Computed values

* Hf₂VAl₃ (space group P6₃/mmc, No. 194): r2SCAN volume of the unit cell (Z = 2) 208.8 Å³
* YRuH₃ (space group Cmcm, No. 63): r2SCAN volume of the unit cell (20 atoms) 200.8 Å³
* perovskite CdVO₃: r2SCAN volume of the unit cell (Z = 4) 211.0 Å³, volume per atom 10.55 Å³
* Sc₄NiCu₂Ga (space group R3̄m, No. 166): r2SCAN volume of the unit cell (hexagonal axes, 24 atoms) 409.0 Å³, volume per atom 17.04 Å³
* Ni2PdS4 (space group Cmmm): MS1 volume of the unit cell 220.9 Å³, number of formula units Z 2
* Na₅Au₃Hf₄O₁₂ (space group P6̄2m, No. 189): r2SCAN volume of the unit cell (Z = 1) 324.5 Å³
* cubic Laves phase LaRu₂: BLYP volume of the unit cell (Z = 8) 485.0 Å³
* Sr₂BeAs₂ (space group Cmc2₁, No. 36): PBEsol volume of the unit cell (Z = 4) 514.3 Å³
* PtAg₂In (space group I4̄m2, No. 119): mBEEF volume of the unit cell (8 atoms) 137.8 Å³
* Ta2V3C2N3 (space group P-6m2): MACE-MPA-0 (machine-learned potential) volume of the unit cell 99.83 Å³, number of atoms in the cell 10, volume per atom 9.983 Å³
* Cu₃In (space group P6₃/mmc, No. 194): r2SCAN volume of the unit cell 110.7 Å³, number of atoms in the cell 8
* rhombohedral YOF (space group R-3m): PET-OMat-S (machine-learned potential) volume of the unit cell (hexagonal axes) 240.7 Å³, number of atoms in the cell 18